{"compound": "orthorhombic Sc3WB7", "space_group": "Cmcm, orthorhombic", "method": "r2SCAN", "ρ × λ (worst axis) [×10⁻¹⁶ Ω m²]": 75.8}
{"compound": "tetragonal Sc5Sn3", "space_group": "I4/mcm, tetragonal", "method": "r2SCAN", "ρ × λ (worst axis) [×10⁻¹⁶ Ω m²]": 88.0, "charge-current spin polarization P_j [%]": -17}
{"compound": "Mg2Pt3Zn", "space_group": "P-3m1", "method": "r2SCAN", "ρ × λ (worst axis) [×10⁻¹⁶ Ω m²]": 9.08}
{"compound": "tetragonal ScNiRuP2", "space_group": "I-4m2, tetragonal", "method": "r2SCAN", "ρ × λ (worst axis) [×10⁻¹⁶ Ω m²]": 24.2, "charge-current spin polarization P_j [%]": -2}